{"compound": "monoclinic FrBeCl3", "space_group": "C2/m, monoclinic", "method": "r²SCAN+rVV10 shifted to the HSE06 gap", "refractive index at 589 nm in a direction 45° from the a axis": 1.68, "n at 589 nm along the indicatrix axis 44° from the crystallographic c axis": 1.70, "RI at 589 nm (along b)": 1.70}
{"compound": "triclinic C18H24Cl2N4O2", "space_group": "P-1, triclinic", "method": "r²SCAN+rVV10 shifted to the HSE06 gap", "refractive index at 589 nm in a direction 14° from the a axis": 1.58, "n (λ = 589 nm, E at 33° to b)": 1.85, "n at 589 nm along the indicatrix axis 28° from the crystallographic c axis": 1.98}
{"compound": "orthorhombic ZnFeRhO4", "space_group": "Imma, orthorhombic", "method": "r²SCAN+U shifted to the HSE06 gap", "refractive index along the a axis at 589 nm": 2.47, "RI at 589 nm (along b)": 2.51, "refractive index at 589 nm for light polarized along c": 2.46}
{"compound": "MnBr2F8", "space_group": "P-1", "method": "r²SCAN+rVV10 shifted to the HSE06 gap", "n (λ = 589 nm, E at 26° to b)": 1.60, "n at 589 nm along the indicatrix axis 20° from the crystallographic c axis": 2.15, "refractive index at 589 nm in a direction 40° from the a axis": 2.79}
{"compound": "FeSn2O2Cl2", "space_group": "C2/m", "method": "r²SCAN+U+rVV10 shifted to the HSE06 gap", "refractive index at 589 nm approximately along c*": 2.23, "RI at 589 nm (along b)": 2.35, "refractive index at 589 nm in a direction 6° from the a axis": 2.47}
{"compound": "orthorhombic NaHgAs", "space_group": "Fddd, orthorhombic", "method": "r²SCAN+rVV10 shifted to the HSE06 gap", "refractive index along the a axis at 589 nm": 3.43, "RI at 589 nm (along b)": 3.40, "refractive index at 589 nm for light polarized along c": 3.73}
{"compound": "monoclinic Na2CuNiF6", "space_group": "P2_1/c, monoclinic", "method": "r²SCAN+U shifted to the HSE06 gap", "n at 589 nm along the indicatrix axis 48° from the crystallographic c axis": 1.45, "refractive index at 589 nm in a direction 18° from the a axis": 1.50, "n (λ = 589 nm, E at 7° to b)": 1.50}
{"compound": "triclinic C16H13BrO2S", "space_group": "P-1, triclinic", "method": "r²SCAN+rVV10 shifted to the HSE06 gap", "refractive index at 589 nm in a direction 21° from the a axis": 1.63, "n (λ = 589 nm, E at 35° to b)": 1.96, "n at 589 nm along the indicatrix axis 18° from the crystallographic c axis": 2.36}